Computed values

## PbAu2SiSe4 (I222), on the lattice of BaAu2SiSe4
HSE06 results
mean distance to the nearest neighbour: 2.464 Å
mean distance from the Pb site to its 8 nearest neighbours: 3.512 Å

## Zn2NiSc8 (C2/m, no. 12)
r2SCAN results
mean Bader charge (Sc): 1.12 e
mean Bader charge (Ni): -3.47 e
mean Bader charge (Zn): -2.75 e

## BaLaAu4 (P6/mmm)
MACE-MPA-0 (machine-learned potential) results
bulk modulus: 49 GPa

## ordered Mg0.625Hg0.375S (P3m1, no. 156)
TPSS results
remark: doubtful: it includes the strain energy of another functional's geometry
formation energy: -0.97 eV per atom

## VCrMg6O8 (100) (P4/mmm, no. 123), outermost layer Mg2CrVO4, subsurface Mg4O4
r2SCAN results
work function: 2.01 eV

## Y3Ir (Cmcm)
PBEsol results
volume: 25.9 Å³ per atom

## CoFeO(BO3) warwickite (Pnma)
HSE06 results
electronic permittivity: 4.20
refractive index: 2.05
birefringence: 0.041
reflectance below the gap: 0.118
electronic polarisability: 8.41 Å³ per formula unit

## Co7Fe (Im-3m, no. 229), double counting: fixed, bands: r2scan, kelvin: 600
r2SCAN+DMFT at 600 K with a fixed double counting results
magnetic ions' share of the states at the poorer edge of the gap by DMFT, taken as 0 if there is no gap or a wide band sets it: 0.00 %